La4AuN2 in Cmcm was studied in r²SCAN, where its N-site Vzz equals 1.08 ×10²¹ V/m², its EFG asymmetry (N) equals 0.09, its magnitude of the N quadrupole coupling constant equals 0.533 MHz and its N NQR frequency ν_NQR (highest line) equals 0.412 MHz. Within r²SCAN+rVV10, CsAuBr4 in P21/c is found to have a Cs-site Vzz of -3.67 ×10²¹ V/m², an EFG asymmetry (Cs) of 0.58, a magnitude of the Cs quadrupole coupling constant of 0.305 MHz and a Cs NQR frequency ν_NQR (highest line) of 0.063 MHz.